Computed values

Compound; Theory; Remark; Result
I-42m Cu2CdSnTe4(101) on Fm-3m RbBr(110); r2SCAN+rVV10 with HSE06 band edges; -; "valence band offset E_v(Cu2CdSnTe4) − E_v(RbBr) 2.75 eV; conduction band offset E_c(Cu2CdSnTe4) − E_c(RbBr) -2.09 eV"
RbH(100) (Fm-3m) grown on CdSnP2(100) (I-42d); r2SCAN+rVV10 with HSE06 band edges; -; "valence band offset E_v(RbH) − E_v(CdSnP2) -1.38 eV; conduction band offset E_c(RbH) − E_c(CdSnP2) 1.32 eV"
P-43m Cu3VS4(100) on I41/amd TiO2(112); r2SCAN+rVV10 with HSE06 band edges; -; "valence band offset E_v(Cu3VS4) − E_v(TiO2) 2.61 eV; conduction band offset E_c(Cu3VS4) − E_c(TiO2) 1.02 eV"
SrCN2(01-12) (R-3m) grown on ScF3(110) (Pm-3m); r2SCAN+rVV10 with HSE06 band edges; -; "valence band offset E_v(SrCN2) − E_v(ScF3) 4.14 eV; conduction band offset E_c(SrCN2) − E_c(ScF3) -0.25 eV"
BN(0001) (P6_3/mmc) grown on Pb3O4(110) (Pbam); r2SCAN+rVV10 with HSE06 band edges; -; "valence band offset E_v(BN) − E_v(Pb3O4) -1.83 eV; conduction band offset E_c(BN) − E_c(Pb3O4) 1.95 eV"
ZnTe(110) (F-43m) grown on B6P(10-11) (R-3m); r2SCAN+rVV10 with HSE06 band edges; -; "valence band offset E_v(ZnTe) − E_v(B6P) 0.759 eV; conduction band offset E_c(ZnTe) − E_c(B6P) -0.410 eV"
MgTiO3(0001) (R-3) grown on KLaS2(0001) (R-3m); r2SCAN+rVV10 with HSE06 band edges; -; "valence band offset E_v(MgTiO3) − E_v(KLaS2) -1.26 eV; conduction band offset E_c(MgTiO3) − E_c(KLaS2) 0.56 eV"
Fm-3m Tl2PtCl6(111) on P63/mmc WSe2(0001); r2SCAN+rVV10 with HSE06 band edges; -; "valence band offset E_v(Tl2PtCl6) − E_v(WSe2) -1.96 eV; conduction band offset E_c(Tl2PtCl6) − E_c(WSe2) -0.813 eV"
NaF(100) (Fm-3m) grown on Sc2Si2O7(110) (C2/m); r2SCAN+rVV10 with HSE06 band edges; -; "valence band offset E_v(NaF) − E_v(Sc2Si2O7) -1.83 eV; conduction band offset E_c(NaF) − E_c(Sc2Si2O7) 0.619 eV"
P42/nmc Zn3P2(100) on I-42d ZnSnP2(110); r2SCAN+rVV10 with HSE06 band edges; -; "valence band offset E_v(Zn3P2) − E_v(ZnSnP2) 0.466 eV; conduction band offset E_c(Zn3P2) − E_c(ZnSnP2) -0.0798 eV"
Fm-3m KF(100) on I4/mmm K2HgO2(001); r2SCAN+rVV10 with HSE06 band edges; -; "valence band offset E_v(KF) − E_v(K2HgO2) -2.98 eV; conduction band offset E_c(KF) − E_c(K2HgO2) 2.13 eV"
RuIn3(101) (P4_2/mnm) grown on SnO2(110) (P4_2/mnm); r2SCAN+rVV10 with HSE06 band edges; -; "valence band offset E_v(RuIn3) − E_v(SnO2) 2.76 eV; conduction band offset E_c(RuIn3) − E_c(SnO2) 0.46 eV"
ZnGeAs2(110) (I-42d) grown on CdSnP2(110) (I-42d); r2SCAN+rVV10 with HSE06 band edges; not checked against measurements; "valence band offset E_v(ZnGeAs2) − E_v(CdSnP2) 0.44 eV; conduction band offset E_c(ZnGeAs2) − E_c(CdSnP2) 0.26 eV"
P42/nmc ZrO2(001) on Pbca HfO2(010); r2SCAN+rVV10 with HSE06 band edges; -; "valence band offset E_v(ZrO2) − E_v(HfO2) -0.21 eV; conduction band offset E_c(ZrO2) − E_c(HfO2) -0.53 eV"
MgSe(100) (Fm-3m) grown on CdCN2(01-12) (R-3m), coincidence cell 2; r2SCAN+rVV10 with HSE06 band edges; -; "valence band offset E_v(MgSe) − E_v(CdCN2) 0.812 eV; conduction band offset E_c(MgSe) − E_c(CdCN2) -0.249 eV"
CdZnTe2(001) (P-4m2) [zincblende (100)] grown on ThOSe(001) (P4/nmm); r2SCAN+rVV10 with HSE06 band edges; -; "valence band offset E_v(CdZnTe2) − E_v(ThOSe) 1.39 eV; conduction band offset E_c(CdZnTe2) − E_c(ThOSe) 1.61 eV"
Ga2O3(100) (C2/m) grown on AlInP2(100) (P-4m2) [zincblende (110)]; r2SCAN+rVV10 with HSE06 band edges; -; "valence band offset E_v(Ga2O3) − E_v(AlInP2) -2.87 eV; conduction band offset E_c(Ga2O3) − E_c(AlInP2) -0.89 eV"
CuAlSe2(103) (I-42d) grown on CuInS2(103) (I-42d), coincidence cell 4; DFT-HSE06; not checked against measurements; "valence band offset E_v(CuAlSe2) − E_v(CuInS2) 0.06 eV; conduction band offset E_c(CuAlSe2) − E_c(CuInS2) 1.18 eV"
HfO2(001) (P4_2/nmc) grown on CaO(100) (Fm-3m); r2SCAN+rVV10 with HSE06 band edges; -; "valence band offset E_v(HfO2) − E_v(CaO) -2.00 eV; conduction band offset E_c(HfO2) − E_c(CaO) -1.01 eV"
P-4m2 AlInP2(112) [zincblende (110)] on P42/mnm SnO2(100); r2SCAN+rVV10 with HSE06 band edges; -; "valence band offset E_v(AlInP2) − E_v(SnO2) 2.88 eV; conduction band offset E_c(AlInP2) − E_c(SnO2) 2.21 eV"
P63/mmc MoSe2(0001) on C2/c BiO2(100); r2SCAN+rVV10 with HSE06 band edges; -; "valence band offset E_v(MoSe2) − E_v(BiO2) 0.908 eV; conduction band offset E_c(MoSe2) − E_c(BiO2) 0.000620 eV"
V2O5(001) (P2_1/m) grown on Rb2HgO2(101) (I4/mmm); r2SCAN+rVV10 with HSE06 band edges; -; "valence band offset E_v(V2O5) − E_v(Rb2HgO2) -1.78 eV; conduction band offset E_c(V2O5) − E_c(Rb2HgO2) -2.34 eV"
Bi2In4S9(001) (P2_1/m) grown on SnO(001) (P4/nmm); r2SCAN+rVV10 with HSE06 band edges; -; valence band offset E_v(Bi2In4S9) − E_v(SnO) -1.22 eV
Ba2NF(10-14) (R-3m) grown on RbSmSe2(10-14) (R-3m); r2SCAN+rVV10 with HSE06 band edges; 4f levels left out; "valence band offset E_v(Ba2NF) − E_v(RbSmSe2) 0.512 eV; conduction band offset E_c(Ba2NF) − E_c(RbSmSe2) -0.161 eV"
PbI2(0001) (P6_3mc) [4H polytype] grown on KBiS2(10-14) (R-3m); r2SCAN+rVV10 with HSE06 band edges; -; "valence band offset E_v(PbI2) − E_v(KBiS2) -1.34 eV; conduction band offset E_c(PbI2) − E_c(KBiS2) -0.835 eV"
P41212 SiO2(101) on P42/mbc SeO2(100); r2SCAN+rVV10 with HSE06 band edges; -; "valence band offset E_v(SiO2) − E_v(SeO2) -1.41 eV; conduction band offset E_c(SiO2) − E_c(SeO2) 1.13 eV"
I-42d AgInS2(103) on I-42d AgAlS2(103); r2SCAN+rVV10 with HSE06 band edges; not checked against measurements; "valence band offset E_v(AgInS2) − E_v(AgAlS2) 0.38 eV; conduction band offset E_c(AgInS2) − E_c(AgAlS2) -1.35 eV"
NdS2(011) (P2_1/c) grown on VS4(11-1) (C2/c); r2SCAN+rVV10 with HSE06 band edges; 4f levels left out; "valence band offset E_v(NdS2) − E_v(VS4) 0.83 eV; conduction band offset E_c(NdS2) − E_c(VS4) 0.29 eV"
SiO2(001) (P4_12_12) grown on AlF3(01-12) (R-3c); r2SCAN+rVV10 with HSE06 band edges; -; "valence band offset E_v(SiO2) − E_v(AlF3) 2.02 eV; conduction band offset E_c(SiO2) − E_c(AlF3) -1.17 eV"
Au2O3(110) (Fdd2) grown on KTbS2(10-14) (R-3m); r2SCAN+rVV10 with HSE06 band edges; 4f levels left out; "valence band offset E_v(Au2O3) − E_v(KTbS2) -0.31 eV; conduction band offset E_c(Au2O3) − E_c(KTbS2) -0.95 eV"
P-4m2 InGaSb2(001) [zincblende (100)] on I-42d CdSnAs2(100), fit 3; r2SCAN+rVV10 with HSE06 band edges; not checked against measurements; "valence band offset E_v(InGaSb2) − E_v(CdSnAs2) 0.51 eV; conduction band offset E_c(InGaSb2) − E_c(CdSnAs2) 0.43 eV"
Li3NbO4(110) (I-43m) grown on AgAlO2(10-10) (P6_3/mmc); r2SCAN+rVV10 with HSE06 band edges; -; "valence band offset E_v(Li3NbO4) − E_v(AgAlO2) -1.40 eV; conduction band offset E_c(Li3NbO4) − E_c(AgAlO2) 1.21 eV"